Calculated properties

formula  method  remark  result
Si0.4375Ge0.5625/Si0.59375Ge0.40625 on Ge(001)  HSE06 + SOC  -  barrier height for electrons going from Si0.4375Ge0.5625 to Si0.59375Ge0.40625 -0.156 eV; barrier height for holes going from Si0.4375Ge0.5625 to Si0.59375Ge0.40625 0.071 eV; calculated band gap of Si0.4375Ge0.5625 0.699 eV; calculated band gap of Si0.59375Ge0.40625 0.614 eV
InAs0.3125P0.6875/In0.8125Al0.1875As0.625P0.375 on InP(001)  HSE06 + SOC  -  barrier height for electrons going from InAs0.3125P0.6875 to In0.8125Al0.1875As0.625P0.375 0.116 eV; barrier height for holes going from InAs0.3125P0.6875 to In0.8125Al0.1875As0.625P0.375 -0.028 eV; calculated band gap of InAs0.3125P0.6875 1.020 eV; calculated band gap of In0.8125Al0.1875As0.625P0.375 1.108 eV
β-In0.25Ga1.75O3/β-In0.5Ga1.5O3 on β-In0.25Ga1.75O3(001)  a dielectric-dependent hybrid + SOC  -  barrier height for electrons going from β-In0.25Ga1.75O3 to β-In0.5Ga1.5O3 -0.127 eV; calculated band gap of β-In0.25Ga1.75O3 4.74 eV; calculated band gap of β-In0.5Ga1.5O3 4.56 eV
junction between InAs and In0.625Al0.0625Ga0.3125As grown on In0.75Al0.25As(001)  HSE06 + SOC  -  barrier height for electrons going from InAs to In0.625Al0.0625Ga0.3125As 0.131 eV; barrier height for holes going from InAs to In0.625Al0.0625Ga0.3125As 0.0725 eV; calculated band gap of InAs 0.316 eV; calculated band gap of In0.625Al0.0625Ga0.3125As 0.519 eV
junction between MgS and Mg0.875Zn0.125S grown on ZnSe(001)  HSE06 + SOC  -  barrier height for electrons going from MgS to Mg0.875Zn0.125S -0.112 eV; barrier height for holes going from MgS to Mg0.875Zn0.125S -0.172 eV; calculated band gap of MgS 4.539 eV; calculated band gap of Mg0.875Zn0.125S 4.255 eV
junction between LaScO3 and Na0.5K0.5SbO3 grown on KTa0.5Nb0.5O3(001)  a dielectric-dependent hybrid + SOC  this method failed a lab check: barrier for electrons  barrier height for electrons going from LaScO3 to Na0.5K0.5SbO3 -4.735 eV
junction between Al0.625In0.375P and Al0.5In0.5P grown on GaAs(001)  HSE06 + SOC  -  barrier height for electrons going from Al0.625In0.375P to Al0.5In0.5P 0.080 eV; barrier height for holes going from Al0.625In0.375P to Al0.5In0.5P -0.021 eV; calculated band gap of Al0.625In0.375P 2.141 eV; calculated band gap of Al0.5In0.5P 2.199 eV
junction between LaLu0.5Ga0.5O3 and Pb0.5Sr0.5TiO3 grown on NdScO3(001)  a dielectric-dependent hybrid + SOC  this method failed a lab check: barrier for electrons  barrier height for electrons going from LaLu0.5Ga0.5O3 to Pb0.5Sr0.5TiO3 -3.261 eV
junction between Sn0.0625Ge0.9375 and Ge0.40625Si0.59375 grown on Ge(001)  HSE06 + SOC  -  barrier height for electrons going from Sn0.0625Ge0.9375 to Ge0.40625Si0.59375 -0.391 eV; barrier height for holes going from Sn0.0625Ge0.9375 to Ge0.40625Si0.59375 0.459 eV; calculated band gap of Sn0.0625Ge0.9375 0.546 eV; calculated band gap of Ge0.40625Si0.59375 0.614 eV
Si0.625Ge0.375/Si0.46875Ge0.53125 on Si0.25Ge0.75(001)  HSE06 + SOC  -  barrier height for electrons going from Si0.625Ge0.375 to Si0.46875Ge0.53125 0.151 eV; barrier height for holes going from Si0.625Ge0.375 to Si0.46875Ge0.53125 -0.0800 eV; calculated band gap of Si0.625Ge0.375 0.765 eV; calculated band gap of Si0.46875Ge0.53125 0.836 eV
junction between Ge and Al0.6875In0.3125P grown on Ge(110)  HSE06 + SOC  this method failed a lab check: barrier for electrons  barrier height for electrons going from Ge to Al0.6875In0.3125P 0.0309 eV
junction between Ge0.625Si0.375 and Ge0.5Si0.5 grown on Ge0.5Si0.5(001)  HSE06 + SOC  -  barrier height for electrons going from Ge0.625Si0.375 to Ge0.5Si0.5 -0.102 eV; barrier height for holes going from Ge0.625Si0.375 to Ge0.5Si0.5 0.134 eV; calculated band gap of Ge0.625Si0.375 0.936 eV; calculated band gap of Ge0.5Si0.5 0.968 eV
junction between Na0.5K0.5NbO3 and SrGeO3 grown on SrTiO3(001)  a dielectric-dependent hybrid + SOC  this method failed a lab check: barrier for electrons  barrier height for electrons going from Na0.5K0.5NbO3 to SrGeO3 -0.693 eV
junction between PbSn0.5Zr0.5O3 and CaHfO3 grown on PrScO3(001)  a dielectric-dependent hybrid + SOC  this method failed a lab check: barrier for electrons  barrier height for electrons going from PbSn0.5Zr0.5O3 to CaHfO3 2.521 eV
junction between In0.1875Al0.5Ga0.3125Sb and AlSb0.5As0.5 grown on In0.9375Al0.0625As(001)  HSE06 + SOC  -  barrier height for electrons going from In0.1875Al0.5Ga0.3125Sb to AlSb0.5As0.5 -0.266 eV; barrier height for holes going from In0.1875Al0.5Ga0.3125Sb to AlSb0.5As0.5 0.561 eV; calculated band gap of In0.1875Al0.5Ga0.3125Sb 1.094 eV; calculated band gap of AlSb0.5As0.5 1.389 eV
junction between CdSe and Mg0.125Cd0.875Se grown on CdSe(110)  HSE06 + SOC  -  barrier height for electrons going from CdSe to Mg0.125Cd0.875Se 0.126 eV; barrier height for holes going from CdSe to Mg0.125Cd0.875Se 0.081 eV; calculated band gap of CdSe 1.387 eV; calculated band gap of Mg0.125Cd0.875Se 1.594 eV
junction between Ga0.75In0.25As and AlAs grown on GaAs(001)  HSE06 + SOC  -  barrier height for electrons going from Ga0.75In0.25As to AlAs 0.345 eV; barrier height for holes going from Ga0.75In0.25As to AlAs 0.677 eV; calculated band gap of Ga0.75In0.25As 0.950 eV; calculated band gap of AlAs 1.97 eV
junction between GaAs and In0.3125Al0.3125Ga0.375P grown on GaAs(001)  HSE06 + SOC  -  barrier height for electrons going from GaAs to In0.3125Al0.3125Ga0.375P 0.152 eV; barrier height for holes going from GaAs to In0.3125Al0.3125Ga0.375P 0.589 eV; calculated band gap of GaAs 1.304 eV; calculated band gap of In0.3125Al0.3125Ga0.375P 2.045 eV
junction between Si and Sn0.125Si0.875 grown on Si(110)  HSE06 + SOC  -  barrier height for electrons going from Si to Sn0.125Si0.875 -0.227 eV; barrier height for holes going from Si to Sn0.125Si0.875 -0.526 eV; calculated band gap of Si 1.12 eV; calculated band gap of Sn0.125Si0.875 0.370 eV
junction between β-Ga0.5Al1.5O3 and β-AlGa0.75In0.25O3 grown on β-AlGaO3(010)  a dielectric-dependent hybrid + SOC  -  barrier height for electrons going from β-Ga0.5Al1.5O3 to β-AlGa0.75In0.25O3 -0.948 eV; calculated band gap of β-Ga0.5Al1.5O3 6.927 eV; calculated band gap of β-AlGa0.75In0.25O3 5.922 eV
junction between In0.5625Al0.4375As0.6875Sb0.3125 and In0.25Al0.125Ga0.625As0.1875Sb0.8125 grown on InAs(110)  HSE06 + SOC  -  barrier height for electrons going from In0.5625Al0.4375As0.6875Sb0.3125 to In0.25Al0.125Ga0.625As0.1875Sb0.8125 0.194 eV; barrier height for holes going from In0.5625Al0.4375As0.6875Sb0.3125 to In0.25Al0.125Ga0.625As0.1875Sb0.8125 -0.473 eV; calculated band gap of In0.5625Al0.4375As0.6875Sb0.3125 0.838 eV; calculated band gap of In0.25Al0.125Ga0.625As0.1875Sb0.8125 0.559 eV
junction between AlSb0.375As0.625 and InP grown on InP(001)  HSE06 + SOC  -  barrier height for electrons going from AlSb0.375As0.625 to InP -0.530 eV; barrier height for holes going from AlSb0.375As0.625 to InP 0.392 eV; calculated band gap of AlSb0.375As0.625 1.523 eV; calculated band gap of InP 1.384 eV
junction between Sn0.125Ge0.875 and Ge0.65625Si0.34375 grown on Ge0.96875Sn0.03125(001)  HSE06 + SOC  -  barrier height for electrons going from Sn0.125Ge0.875 to Ge0.65625Si0.34375 -0.0389 eV; barrier height for holes going from Sn0.125Ge0.875 to Ge0.65625Si0.34375 0.387 eV; calculated band gap of Ge0.65625Si0.34375 0.653 eV
junction between Ge0.875Si0.125 and Ge0.03125Si0.96875 grown on Ge(110)  HSE06 + SOC  -  barrier height for electrons going from Ge0.875Si0.125 to Ge0.03125Si0.96875 -0.403 eV; barrier height for holes going from Ge0.875Si0.125 to Ge0.03125Si0.96875 0.445 eV; calculated band gap of Ge0.875Si0.125 0.767 eV; calculated band gap of Ge0.03125Si0.96875 0.809 eV